When TiPd$_{6}$Ag [No. 123] is calculated with r2SCAN, the states at the Fermi level per eV per atom of its element (Ti 3d) is 0.82, the states at the Fermi level per eV per atom of its element (Pd 4d) is 0.77 and the states at the Fermi level per eV per atom of its element (Ag 4d) is 0.13.
When Ca$_{2}$LaAg [No. 99] is calculated with r2SCAN, the states at the Fermi level per eV per atom of its element (Ca 3d) is 0.52, the states at the Fermi level per eV per atom of its element (La 5d) is 1.25, the states at the Fermi level per eV per atom of its element (La 4f) is 0.11 and the states at the Fermi level per eV per atom of its element (Ag 4d) is 0.052.
We ran r2SCAN on CaMg$_{5}$Au$_{6}$ [No. 10] and found that its states at the Fermi level per eV per atom of its element (Ca 3d) is 0.39 and its states at the Fermi level per eV per atom of its element (Au 5d) is 0.044.
When Ti$_{4}$CoNi$_{3}$ [No. 51] is calculated with r2SCAN, the states at the Fermi level per eV per atom of its element (Ti 3d) is 1.10, the states at the Fermi level per eV per atom of its element (Co 3d) is 0.28 and the states at the Fermi level per eV per atom of its element (Ni 3d) is 0.58.
When Hf$_{6}$GeBi$_{2}$ [No. 189] is calculated with r2SCAN, the states at the Fermi level per eV per atom of its element (Hf 5d) is 0.47, the states at the Fermi level per eV per atom of its element (Ge 4s) is 0.010, the states at the Fermi level per eV per atom of its element (Ge 4p) is 0.099, the states at the Fermi level per eV per atom of its element (Bi 6s) is 0.006 and the states at the Fermi level per eV per atom of its element (Bi 6p) is 0.055.
We ran r2SCAN on ordered Sc$_{3}$AsSe$_{1.5}$S$_{0.5}$ [No. 12] and found that its states at the Fermi level per eV per atom of its element (Sc 3d) is 0.74, its states at the Fermi level per eV per atom of its element (As 4s) is 0.004, its states at the Fermi level per eV per atom of its element (As 4p) is 0.051, its states at the Fermi level per eV per atom of its element (Se 4p) is 0.060 and its states at the Fermi level per eV per atom of its element (S 3p) is 0.032.
We ran r2SCAN on Ru$_{2}$NbIn [No. 123] and found that its states at the Fermi level per eV per atom of its element (Ru 4d) is 0.42, its states at the Fermi level per eV per atom of its element (Nb 4d) is 0.44, its states at the Fermi level per eV per atom of its element (In 5s) is 0.032 and its states at the Fermi level per eV per atom of its element (In 5p) is 0.038.
We ran r2SCAN+rVV10 on MnAlTe4 [P2/m] and found that its states at the Fermi level per eV per atom of its element (Mn 3d) is 0.13, its states at the Fermi level per eV per atom of its element (Al 3p) is 0.058, its states at the Fermi level per eV per atom of its element (Te 5s) is 0.006 and its states at the Fermi level per eV per atom of its element (Te 5p) is 0.55.
When YPt3Al5 [Pnma] is calculated with r2SCAN, the states at the Fermi level per eV per atom of its element (Y 4d) is 0.57, the states at the Fermi level per eV per atom of its element (Pt 5d) is 0.15 and the states at the Fermi level per eV per atom of its element (Al 3p) is 0.26.
When CeNiSnH [No. 62] is calculated with r2SCAN, the states at the Fermi level per eV per atom of its element (Ce 5d) is 0.54, the states at the Fermi level per eV per atom of its element (Ce 4f) is 0.72, the states at the Fermi level per eV per atom of its element (Ni 3d) is 0.44, the states at the Fermi level per eV per atom of its element (Sn 5s) is 0.023, the states at the Fermi level per eV per atom of its element (Sn 5p) is 0.29 and the states at the Fermi level per eV per atom of its element (H 1s) is 0.022.
We ran r2SCAN on CrH$_{2}$ [No. 139] and found that its states at the Fermi level per eV per atom of its element (Cr 3d) is 0.48 and its states at the Fermi level per eV per atom of its element (H 1s) is 0.023.
When Y$_{2}$RhSi [No. 38] is calculated with r2SCAN, the states at the Fermi level per eV per atom of its element (Y 4d) is 0.58, the states at the Fermi level per eV per atom of its element (Rh 4d) is 0.40 and the states at the Fermi level per eV per atom of its element (Si 3p) is 0.47.